Computed values

Sr2PdNi3As4 (P-4m2) was studied in PBEsol+DMFT, where its largest lasting moment of a d shell in the paramagnet equals 0.192 μB and its largest instantaneous moment of a d shell equals 1.002 μB.
Cu2FeSiSe4 (Fmm2) was studied in PBEsol+DMFT, where its largest lasting moment of a d shell in the paramagnet equals 3.771 μB and its largest instantaneous moment of a d shell equals 3.816 μB.
Within PBEsol+DMFT, HfCrPd6 (#123) is found to have a largest lasting moment of a d shell in the paramagnet of 4.100 μB and a largest instantaneous moment of a d shell of 4.231 μB.
A neutral Ti-on-Ta antisite (site 1 of 2) in Ta2TiSi3C6 (#156) (36 atoms/cell) was studied in PBEsol+DMFT, where its largest lasting moment of a d shell in the paramagnet equals 0.110 μB and its largest instantaneous moment of a d shell equals 1.466 μB.
Within PBEsol+DMFT, NbC (#194) is found to have a largest lasting moment of a d shell in the paramagnet of 0.072 μB, a largest instantaneous moment of a d shell of 1.661 μB and a mass enhancement of the quasiparticles of 1.054.
Within PBEsol+DMFT, Co4Al3Ge (#123) ((001)-plane biaxial strain: -3%, cell clamped out of plane) is found to have a largest lasting moment of a d shell in the paramagnet of 0.252 μB, a largest instantaneous moment of a d shell of 1.321 μB and a mass enhancement of the quasiparticles of 1.482.
Co2PtCu4 (#1) was studied in PBEsol+DMFT, where its largest lasting moment of a d shell in the paramagnet equals 1.169 μB, its largest instantaneous moment of a d shell equals 1.693 μB and its mass enhancement of the quasiparticles equals 2.806.
Within PBEsol+DMFT, Rb2Cu2Mn2Te3S (#5) (remark: not the ground state) is found to have a largest lasting moment of a d shell in the paramagnet of 4.748 μB and a largest instantaneous moment of a d shell of 4.775 μB.
Y2TaNbN4O2 (#6) was studied in PBEsol+DMFT, where its largest lasting moment of a d shell in the paramagnet equals 0.056 μB and its largest instantaneous moment of a d shell equals 1.479 μB.
Within PBEsol+DMFT, BiVO3 (#161) is found to have a largest lasting moment of a d shell in the paramagnet of 1.935 μB and a largest instantaneous moment of a d shell of 2.135 μB.
Within PBEsol+DMFT, CrMoPd8 (#83) (remark: not the ground state) is found to have a largest lasting moment of a d shell in the paramagnet of 4.256 μB and a largest instantaneous moment of a d shell of 4.357 μB.
Mn3Co4Pb (I4/mmm) was studied in PBEsol+DMFT, where its largest lasting moment of a d shell in the paramagnet equals 3.601 μB and its largest instantaneous moment of a d shell equals 3.739 μB.
Within PBEsol+DMFT, TiZnGe (#187) is found to have a largest lasting moment of a d shell in the paramagnet of 0.264 μB, a largest instantaneous moment of a d shell of 1.733 μB and a mass enhancement of the quasiparticles of 1.254.
Ta2Co (#140) was studied in PBEsol+DMFT, where its largest lasting moment of a d shell in the paramagnet equals 0.076 μB, its largest instantaneous moment of a d shell equals 1.435 μB and its mass enhancement of the quasiparticles equals 1.076.
Within PBEsol+DMFT, Mg2TiSnO6 (#146) is found to have a largest lasting moment of a d shell in the paramagnet of 0.049 μB and a largest instantaneous moment of a d shell of 1.155 μB.
Within PBEsol+DMFT, a neutral Mn vacancy in YMnSi (#62) (24 atoms/cell) is found to have a largest lasting moment of a d shell in the paramagnet of 3.348 μB and a largest instantaneous moment of a d shell of 3.536 μB.